Computed values

r2SCAN run on ZrFeAs (zirconium iron arsenide) (I4/mmm) finished: cell volume V (Z = 4) = 194.9 Å³, volume per atom = 16.24 Å³
r2SCAN+U+rVV10 run on Co(H2PO4)2·2H2O (P21/c) finished: unit-cell volume (Z = 2) = 367.9 Å³, volume per atom = 8.760 Å³
r2SCAN+rVV10 run on InSbSe (P21/m) finished: cell volume = 400.8 Å³, number of atoms in the cell = 12, volume per atom = 33.40 Å³
PBE run on PbSnTe2 (lead tin telluride) (R-3m) finished: volume of the unit cell (hexagonal axes) = 410.2 Å³, number of atoms in the cell = 12, volume per atom = 34.18 Å³
PBEsol run on Ru-Rh compound Ru7Rh (Fmm2) finished: volume of the conventional unit cell (Z = 4) = 426.7 Å³, volume per atom = 13.33 Å³
r2SCAN run on LaIrAl4Si2 (lanthanum iridium aluminum silicide) (P4/mmm) finished: volume of the unit cell = 146.2 Å³, number of atoms in the cell = 8
r2SCAN+rVV10 run on ThAsS (P4/nmm) finished: volume of the conventional unit cell = 133.9 Å³, number of formula units Z = 2, volume per atom = 22.32 Å³
r2SCAN run on Si3O4Br2Cl2 (I-4) finished: unit-cell volume (Z = 4) = 1198 Å³, volume per atom = 27.22 Å³
PBEsol run on YMo3WCu3O12 (R-3) finished: conventional cell volume (hexagonal axes) = 635.5 Å³, number of formula units Z = 3
vdW-DF3-opt2 run on PbGeSTe (Cm) finished: volume of the unit cell (16 atoms) = 431.5 Å³
r2SCAN+SOC run on HgZn3S2Te2 (P3m1) finished: volume of the conventional unit cell (8 atoms) = 203.1 Å³
r2SCAN run on TiTc2Ge (titanium technetium germanide) (Fm-3m) finished: cell volume V = 228.3 Å³, number of formula units Z = 4
r2SCAN run on Ta-Co-Ni compound TaCoNi2 (Pmmn) finished: unit cell volume = 96.48 Å³, number of atoms in the cell = 8
r2SCAN+rVV10 run on LiCuZrS3 (lithium copper zirconium sulfide) (Cm) finished: volume of the unit cell = 438.2 Å³, number of formula units Z = 4
r2SCAN+rVV10 run on Nb2Se9 (niobium selenide) (P-1) finished: unit cell volume (22 atoms) = 571.1 Å³
r2SCAN run on La2YNi2B2N3 (I4/mmm) finished: unit-cell volume = 267.6 Å³, number of atoms in the cell = 20
r2SCAN run on BaLaInHfO6 (Pc) finished: unit cell volume (Z = 2) = 286.2 Å³
LDA run on Sn7Ge3PbSi (P3m1) finished: unit cell volume = 365.8 Å³, number of atoms in the cell = 12, volume per atom = 30.48 Å³
PBEsol run on Li2AuGe (lithium gold germanide) (F-43m) finished: unit cell volume (16 atoms) = 232.0 Å³
PBEsol run on Cu-Ta-Nb-Ru compound CuTa3Nb2Ru6 (P4mm) finished: unit-cell volume (Z = 1) = 180.7 Å³, volume per atom = 15.06 Å³
r2SCAN run on CdHgZn3S5 (cadmium mercury zinc sulfide) (R3m) finished: unit cell volume (hexagonal axes) = 656.9 Å³, number of formula units Z = 3
OFR2 run on kesterite Cu2ZnGeS4 (I-4) finished: conventional cell volume = 292.6 Å³, number of formula units Z = 2
PBEsol run on In4GaAlN6 (indium gallium aluminum nitride) (Cm) finished: unit-cell volume (Z = 2) = 328.9 Å³
Tersoff (force field) run on Ge3Si5 (Cm) finished: volume of the conventional unit cell = 335.2 Å³, number of atoms in the cell = 16, volume per atom = 20.95 Å³